Calculated properties

| compound | space group | functional | compression modulus [GPa] | experiment |
|---|---|---|---|---|
| Ca2Au3Si | Pmm2 | r2SCAN | 69 | - |
| HfIrPdAl | #216 | r2SCAN | 200 | - |
| Ti₃Zn₂Al | #123 | r2SCAN | 116 | - |
| SrMn₃O₆ | #9 | r²SCAN+U | 104 | - |
| CrTi₂O₅ | #2 | r²SCAN+U+rVV10 | 208 | - |
| ordered Hf₀.₅Zr₀.₅CuGa | #26 | r2SCAN | 137 | - |
| Ba4Sb6O19 | I23 | r2SCAN | 103 | - |
| Ba₂CuHfPO₃ | #129 | r²SCAN+rVV10 | 112 | - |
| SrMg₂Hf₂O₇ | #139 | r2SCAN | 163 | - |
| ScIn2O2 | R-3m | r2SCAN | 67 | - |
| TmZnAl | #194 | r2SCAN | 80 | - |
| Cu₂MoCl₆ | #146 | rVV10 | 24 | - |
| ordered Mg₀.₅Cd₀.₅Te₀.₅Se₀.₅ | #24 | r²SCAN+rVV10 | 46 | - |
| HfIrPtZn | #119 | r2SCAN | 216 | - |
| BaCo2(PO4)2 | P-3 | r²SCAN+U | 78 | - |
| V₆NiRh | #200 | r2SCAN | 224 | - |
| Nb₂Ni₃ | #129 | MACE-MPA-0 (machine-learned potential) | 166 | - |
| Ta2V3Si | R-3m | r2SCAN | 207 | - |
| CuScF₆ | #8 | r²SCAN+U | 53 | - |
| WTiZrSnS₈ | #2 | PET-MAD-S 1.6 (machine-learned potential) | 35 | - |
| Sr2Ca3Mg4 | P-3m1 | r2SCAN | 22 | - |
| Na₂BiCu₄O₈ | #139 | r2SCAN | 104 | - |
| Pd₇Cd | #225 | GFN1-xTB (tight binding) | 124 | - |
| lithium iodide | #194 | r²SCAN+D3(BJ) | 23 | LiI (rocksalt, Fm-3m): bulk modulus 17.2 GPa (298 K, isothermal, from compiled compressibilities) |